Calculated properties

Sn(NH2)2F2 (C2/m, monoclinic) by HSE06+D3 -> volume of the conventional unit cell 166.7 Å³, number of formula units Z 2
Cu2TeS (Cmc2_1, orthorhombic) by GGA-PBEsol -> volume of the conventional unit cell (16 atoms) 315.0 Å³
TaTiPtAl3 (P6_3mc, hexagonal) by EAM (force field) (remark: doubtful: it relaxed to a cell whose proportions differ from the given one's by over 8%) -> volume of the conventional unit cell (12 atoms) 200.2 Å³, volume per atom 16.68 Å³
Ti3C2N (P6_3/mmc, hexagonal) by r²SCAN -> volume of the conventional unit cell (Z = 2) 120.6 Å³
ZrTa5Ir2 (P-4m2) by r²SCAN -> volume of the conventional unit cell (Z = 1) 139.2 Å³, volume per atom 17.40 Å³
Ti2CN (I41/amd) by HSE06 -> volume of the conventional unit cell (16 atoms) 154.0 Å³
Si7C (P-43m) by Tersoff (force field) -> volume of the conventional unit cell 135.3 Å³, number of formula units Z 1
Li2MnGeSe4 (Pc, monoclinic) by r²SCAN -> volume of the conventional unit cell 387.2 Å³, number of formula units Z 2, volume per atom 24.20 Å³